Calculated properties

| Crystal | Symmetry | Theory | Remark | Result |
|---|---|---|---|---|
| La3InGa | Fmmm | r2SCAN | - | E above hull 16 meV atom⁻¹; E_coh per atom 3.97 eV/atom; total density of states (TDOS) at E_F 0.73 per eV per atom; band value of the electronic specific heat coefficient 8.60 mJ/(mol K²); calculated density 6.58 g/cm3 |
| Ag₁₄ZnSb | Amm2 | r2SCAN | - | E above hull 39 meV atom⁻¹; E_coh per atom 2.74 eV/atom; total density of states (TDOS) at E_F 0.24 per eV per atom; band value of the electronic specific heat coefficient 9.1 mJ/(mol K²); calculated density 9.99 g/cm3; formation energy with SOC 0.027 eV/atom |
| Pd₂Pt₃Ga | C2/m | r2SCAN | - | E above hull 70 meV atom⁻¹; E_coh per atom 4.95 eV/atom; total density of states (TDOS) at E_F 0.98 per eV per atom; band value of the electronic specific heat coefficient 13.86 mJ/(mol K²); calculated density 16.03 g/cm3; formation energy with SOC -0.259 eV/atom |
| Mn₃ZrS₅ | C2/m | PET-OMat, harmonic, on a structure that the potential relaxed and DFT didn't | - | ω_upper/ω_lower of the lowest phonon gap (MLIP, 1 if none) 1.04; ZPE (MLIP) 35.3 meV atom⁻¹; MLIP vibrational entropy S_vib at 298 K 273.6 J/(mol K) |
| Zr₂Ti₂PbGa | I4mm | PBEsol+DMFT | - | electronic specific-heat coefficient γ 31.002 mJ/(mol K²) |
| melt-quenched amorphous (Lu₂O₃)₀.₅(Ta₂O₅)₀.₅ | - | r²SCAN+rVV10 | a learned potential made the glass | phonon entropy at room temperature 2.61 k_B per atom; ZPVE 66.5 meV atom⁻¹ |
| SrPdCuAs₂ | P4/nmm | r2SCAN | - | E above hull 12 meV atom⁻¹; E_coh per atom 3.83 eV/atom; total density of states (TDOS) at E_F 0.28 per eV per atom; band value of the electronic specific heat coefficient 3.30 mJ/(mol K²); calculated density 6.95 g/cm3 |
| Cs3Sr4F12 | Im-3 | r2SCAN | - | E above hull 104 meV atom⁻¹; E_coh per atom 4.54 eV/atom; total density of states (TDOS) at E_F 1.04 per eV per atom; band value of the electronic specific heat coefficient 46.6 mJ/(mol K²); calculated density 3.74 g/cm3 |
| TiCuSn₂ | P4/nmm | r2SCAN | - | E above hull 73 meV atom⁻¹; E_coh per atom 3.89 eV/atom; total density of states (TDOS) at E_F 0.66 per eV per atom; band value of the electronic specific heat coefficient 6.24 mJ/(mol K²); calculated density 7.77 g/cm3; formation energy with SOC -0.116 eV/atom |
| CsGaH | C2/m | r²SCAN+rVV10 | - | E above hull 56 meV atom⁻¹; E_coh per atom 2.30 eV/atom; total density of states (TDOS) at E_F 0.06 per eV per atom; band value of the electronic specific heat coefficient 0.39 mJ/(mol K²); calculated density 4.17 g/cm3 |
| Mg₂RhP | Amm2 | r2SCAN | - | E above hull 114 meV atom⁻¹; E_coh per atom 3.68 eV/atom; total density of states (TDOS) at E_F 0.26 per eV per atom; band value of the electronic specific heat coefficient 2.44 mJ/(mol K²); calculated density 4.45 g/cm3 |
| AgMgZnF₆ | C2/c | r2SCAN | - | S_vib at 50 K 17.1 J/(mol K); S_vib at 100 K 60.3 J/(mol K); S_vib at 200 K 150.3 J/(mol K); S_vib at 298 K 221.4 J/(mol K); S_vib at 600 K 365.4 J/(mol K); S_vib at 1000 K 477.0 J/(mol K) |
| Ni₂Pt | Cmcm | r2SCAN | - | E above hull 7 meV atom⁻¹; E_coh per atom 5.09 eV/atom; total density of states (TDOS) at E_F 1.10 per eV per atom; band value of the electronic specific heat coefficient 7.77 mJ/(mol K²); calculated density 14.07 g/cm3; formation energy with SOC -0.092 eV/atom |
| K₃Tl₂PtO₆ | C2/m | r2SCAN | - | E above hull 70 meV atom⁻¹; E_coh per atom 3.55 eV/atom; total density of states (TDOS) at E_F 0.31 per eV per atom; band value of the electronic specific heat coefficient 8.9 mJ/(mol K²); calculated density 7.33 g/cm3; formation energy with SOC -1.088 eV/atom |
| amorphous Si73Al27 oxynitride with 58% N | - | r²SCAN+rVV10 | a learned potential made the glass | phonon entropy at room temperature 1.36 k_B per atom; ZPVE 105 meV atom⁻¹ |
| Sc₂CrB₆ | Pbam | r2SCAN | - | E above hull 1 meV atom⁻¹; E_coh per atom 6.20 eV/atom; total density of states (TDOS) at E_F 0.19 per eV per atom; band value of the electronic specific heat coefficient 4.05 mJ/(mol K²); calculated density 4.09 g/cm3 |
| LiEu₂(CN₂)I₃ | Fd3̄m | r2SCAN | - | C_V,m at 50 K 91.8 J/(mol K); C_V,m at 100 K 141.3 J/(mol K); C_V,m at 200 K 177.3 J/(mol K); C_V,m at 298 K 191.7 J/(mol K); C_V,m at 600 K 207.9 J/(mol K); C_V,m at 1000 K 216.9 J/(mol K) |
| PdAgZn₆ | P6̄m2 | r2SCAN | - | E above hull 31 meV atom⁻¹; E_coh per atom 2.16 eV/atom; total density of states (TDOS) at E_F 0.26 per eV per atom; band value of the electronic specific heat coefficient 4.96 mJ/(mol K²); calculated density 8.80 g/cm3 |
| KLi₂BO₃ | Pnma | r2SCAN | - | S_vib at 50 K 12.6 J/(mol K); S_vib at 100 K 37.8 J/(mol K); S_vib at 200 K 87.5 J/(mol K); S_vib at 298 K 129.5 J/(mol K); S_vib at 600 K 224.7 J/(mol K); S_vib at 1000 K 305.9 J/(mol K) |
| Sr₂GeSe₂S₂ | Ama2 | r²SCAN+rVV10 | - | C_V,m at 50 K 61.6 J/(mol K); C_V,m at 100 K 113.4 J/(mol K); C_V,m at 200 K 151.9 J/(mol K); C_V,m at 298 K 163.1 J/(mol K); C_V,m at 600 K 171.5 J/(mol K); C_V,m at 1000 K 173.6 J/(mol K) |
| FeRu₆Al₅ | Immm | r2SCAN | - | E above hull 6 meV atom⁻¹; E_coh per atom 5.64 eV/atom; total density of states (TDOS) at E_F 0.60 per eV per atom; band value of the electronic specific heat coefficient 16.9 mJ/(mol K²); calculated density 8.37 g/cm3 |
| TaNi₁₅Sb₄ | P4/mmm | r2SCAN | - | E above hull 36 meV atom⁻¹; E_coh per atom 4.53 eV/atom; total density of states (TDOS) at E_F 0.68 per eV per atom; band value of the electronic specific heat coefficient 32.2 mJ/(mol K²); calculated density 10.29 g/cm3; formation energy with SOC -0.133 eV/atom |
| Y₅RuAu₂ | Pbam | r2SCAN | - | E above hull 10 meV atom⁻¹; E_coh per atom 4.84 eV/atom; total density of states (TDOS) at E_F 0.72 per eV per atom; band value of the electronic specific heat coefficient 13.60 mJ/(mol K²); calculated density 7.76 g/cm3; formation energy with SOC -0.647 eV/atom |
| HfCo12B6 | R-3m | r2SCAN | - | E above hull 109 meV atom⁻¹; E_coh per atom 5.46 eV/atom; total density of states (TDOS) at E_F 0.62 per eV per atom; band value of the electronic specific heat coefficient 27.7 mJ/(mol K²); calculated density 8.75 g/cm3; formation energy with SOC -0.181 eV/atom |